Calculated properties

1. monoclinic Na2SiSe4 in C2/m: r2SCAN+SOC valence spin splitting 0.00 meV, valence spin splitting coefficient α 0.00 eV Å, conduction spin splitting 0.00 meV, conduction spin splitting coefficient α 0.00 eV Å
2. tetragonal InRhMg2Ba in P4/mmm: r2SCAN (remark: metallic, and in good metals electrons carry most of the heat) bulk over shear modulus 1.92, longitudinal sound speed 4.18 km/s, transverse sound speed 2.32 km/s, mean sound speed 2.58 km/s, Debye temperature 256 K, minimum lattice thermal conductivity 0.55 W/(m K)
3. trigonal UGd2Li6N6 in P-31m: r2SCAN (remark: the magnetic order is undecided) net moment 0.00 μB per atom
4. rhombohedral CsI2Cl in R-3m: r2SCAN0 volume 44.7 Å³ per atom
5. orthorhombic PdWHf2 in Cmmm: PBEsol+DMFT computed band gap 0.00 eV
6. tetragonal Rh4LaB4 in P42/n: r2SCAN reflectance (450 nm) 48 %, reflectance (550 nm) 48 %, reflectance (633 nm) 52 %, reflectance (650 nm) 51 %
7. Li3PaBr8 in R-3m: r2SCAN+rVV10 hole mass (in the ab plane) 6.3 m_e, hole mass (along c) 1.7 m_e
8. tetragonal Ga5NiU in P4/mmm: r2SCAN mean interband ε2 from 800 to 2500 nm 36
9. rhombohedral MnCu3Li4O8 in R-3m: r2SCAN+U net moment 0.00 μB per atom
10. tetragonal Ag4MgBa5 in P4/mmm: r2SCAN shear modulus 11.8 GPa, Young's modulus 30.2 GPa, Poisson ratio 0.28, density 5.35 g/cm³, hydrostatic bulk modulus 23.3 GPa, universal anisotropy index 0.06
11. tetragonal Bi2Cd2Na in P4/nmm: r2SCAN+rVV10 energy of formation -0.10 eV per atom
12. monoclinic Zn2Si2SbAs3 in C2, substitutional O on the Sb site, in the growth that favours it most: r2SCAN with HSE06 band edges formation energy with Fermi level at valence band top (charge +1) 1.67 eV, formation energy with Fermi level at valence band top (charge 0) 2.85 eV, formation energy with Fermi level at valence band top (charge -1) 3.44 eV
13. VRh2Ir in Ama2: r2SCAN interband ε2 (0.5 eV) 60, interband ε2 (0.75 eV) 47, interband ε2 (1 eV) 39, interband ε2 (1.25 eV) 45, interband ε2 (1.5 eV) 58, interband ε2 (2 eV) 64
14. cubic Zn4P6ON12 in I-43m, O on the N site: r2SCAN with HSE06 band edges transition level above valence band (+1/0) 3.70 eV, transition level below conduction band (+1/0) 0.94 eV
15. rhombohedral NdRbTe2 in R-3m, at 300 K: r2SCAN+rVV10 lattice thermal conductivity within one 100 nm grain (a) 2.4 W/(m K), lattice thermal conductivity within one 100 nm grain (b) 2.4 W/(m K), lattice thermal conductivity within one 100 nm grain (c) 1.5 W/(m K)
16. R-3m Ba3P2O8(0001) covered by P63mc MoN(11-20): r2SCAN+rVV10 shortest distance across 2.32 Å, interface dipole 3.68 eV